At the PET-MAD-S 1.6 (machine-learned potential) level, the tantalum titanium vanadium silicide Ta$_{3}$TiV$_{4}$Si$_{4}$ (space group No. 107) shows a cell volume (24 atoms) of 346.4 Å³.
At the DFT (PBEsol) level, the barium copper palladium oxide BaCu$_{2}$PdO$_{4}$ (space group No. 40) shows a cell volume (32 atoms) of 400.1 Å³.